When orthorhombic Ga<sub>2</sub>SnTe<sub>4</sub> [Cccm] is calculated with r2SCAN+rVV10, the effective mass of electrons along the crystallographic c axis is 0.17 mₑ, the electron effective mass along the a axis is 0.20 mₑ and the b-axis electron effective mass is 0.24 mₑ.

We ran r2SCAN on monoclinic Pu<sub>2</sub>Si<sub>2</sub>O<sub>7</sub> [C2/m] and found that its b-axis electron effective mass is 11 mₑ and its electron mass 24° off the [101] direction is 39 mₑ.